First-principles data

LDA gives H2CdO2 (P-3m1) (ε_biax = -2.4% in the (0001) plane, all other strains zero) a hole mass (harmonic mean over directions) of 0.990 m_e, an energy relative to the unstrained cell of 7.812 meV/atom and a mean in-plane stress, positive in tension of -5.329 GPa.

r²SCAN predicts that SnSi3C4 (P-43m) has a hole mass (harmonic mean over directions) of 0.599 m_e, a highest zone-centre vibration of the computed cell of 806.7 cm⁻¹ and an energy of mixing from SnC and SiC in the F-43m structure of 103.9 meV/atom.